{"compound": "CoPdNi", "space_group": "P3m1", "method": "LDA", "remark": "another spin order may be lower", "total magnetic moment per formula unit [μB]": 2.69}
{"compound": "delafossite AgO2Sc", "space_group": "R-3m, rhombohedral", "method": "r2SCANh", "magnetic moment [μB per formula unit]": 0.00}
{"compound": "AuCu2TaTe4", "space_group": "P-42m, tetragonal", "method": "r2SCAN", "magnetic moment [μB per formula unit]": 0.00}
{"compound": "CdHgS2", "space_group": "P3m1, trigonal", "method": "r2SCAN+rVV10", "magnetic moment [μB/formula unit]": 0.00}
{"compound": "Ag8Al4Th", "space_group": "I4/mmm, tetragonal", "method": "r2SCAN", "net magnetisation per formula unit [μ_B]": 0.00}
{"compound": "O7Ta8V2", "space_group": "I4/mmm, tetragonal", "method": "PBE", "magnetic moment [μB/formula unit]": 0.00}
{"compound": "Ag2Pd5V", "space_group": "I4/mmm, tetragonal", "method": "r2SCAN", "total spin moment [μB/formula unit]": 0.00}
{"compound": "Ru5Si3", "space_group": "Pbam, orthorhombic", "method": "r2SCAN", "magnetic moment per formula unit [μB]": 0.00}
{"compound": "Gd2GaAlO6", "space_group": "R3", "method": "r2SCAN", "remark": "another spin order may be lower", "net moment per formula unit [μB]": 14.0}
{"compound": "N2Zn3", "space_group": "P6_3mc, hexagonal", "method": "r2SCAN", "total magnetic moment [μB per formula unit]": 0.00}
{"compound": "SbTe3", "space_group": "Im-3m, cubic", "method": "r2SCAN+rVV10", "total magnetic moment per formula unit [μB]": 0.00}
{"compound": "NaTlZn2S4", "space_group": "R-3m", "method": "r2SCAN", "net moment per formula unit [μB]": 0.00}
{"compound": "Mg2MnNi3", "space_group": "P63/mmc", "method": "r2SCAN", "magnetic moment [μB per formula unit]": 4.00}
{"compound": "BaBiNa", "space_group": "P-62m, hexagonal", "method": "PBE", "total spin moment [μB/formula unit]": 0.00}
{"compound": "hexagonal Cl3CsMg", "space_group": "P6_3/mmc, hexagonal", "method": "r2SCAN0", "magnetic moment [μB per formula unit]": 0.00}
{"compound": "Cu2O5SiV", "space_group": "P2_1, monoclinic", "method": "PBE+U", "remark": "another spin order may be lower", "net magnetic moment [μB/formula unit]": 2.08}
{"compound": "Tc2ZnSi3", "space_group": "P4/nmm", "method": "r2SCAN", "total magnetic moment [μB/formula unit]": 0.00}
{"compound": "AuCl", "space_group": "I4_1/amd, tetragonal", "method": "r2SCAN", "magnetic moment per formula unit [μB]": 0.00}
{"compound": "Ca2N2NiRh", "space_group": "Pmmm, orthorhombic", "method": "r2SCAN", "total magnetic moment per formula unit [μB]": 0.00}
{"compound": "Al5Fe2Ge3", "space_group": "Pmma, orthorhombic", "method": "r2SCAN", "net magnetisation per formula unit [μ_B]": 0.00}
{"compound": "GdRu2", "space_group": "Fd-3m, cubic", "method": "PBEsol+SOC", "remark": "not the ground state", "total spin moment [μB/formula unit]": 0.00}
{"compound": "AlB2MnPd4", "space_group": "P-3m1, trigonal", "method": "r2SCAN", "magnetic moment [μB per formula unit]": 0.00}
{"compound": "Al2Ge2Sc3Ti3", "space_group": "Pmm2, orthorhombic", "method": "PBE", "net moment [μB/formula unit]": 0.00}
{"compound": "CsFeF5", "space_group": "P4/m", "method": "r2SCAN+U", "total spin moment [μB/formula unit]": 0.00}
{"compound": "Sr5Nb4O15", "space_group": "P-3m1", "method": "r2SCAN+rVV10", "net moment per formula unit [μB]": 0.00}
{"compound": "NbFe2Te3", "space_group": "P21/m", "method": "rVV10", "magnetic moment per formula unit [μB]": 4.36}
{"compound": "Mo2NbSrTe3", "space_group": "Pm, monoclinic", "method": "r2SCAN", "magnetic moment [μB/formula unit]": 0.00}
{"compound": "B4Fe10GaGe", "space_group": "I422, tetragonal", "method": "PBEsol", "remark": "another spin order may be lower", "magnetic moment [μB per formula unit]": 17.50}
{"compound": "GaH2Nb10Sn7V14", "space_group": "Pmmm, orthorhombic", "method": "r2SCAN", "total magnetic moment per formula unit [μB]": 0.00}
{"compound": "Cd6In", "space_group": "P4/mmm", "method": "r2SCAN", "net magnetic moment [μB/formula unit]": 0.00}
{"compound": "PuZnGa", "space_group": "Imma", "method": "LDA", "remark": "another spin order may be lower", "total spin moment [μB/formula unit]": 5.29}
{"compound": "SmAsO4", "space_group": "I41/amd", "method": "r2SCAN", "remark": "4f moments left out", "total spin moment [μB per formula unit]": 0.00}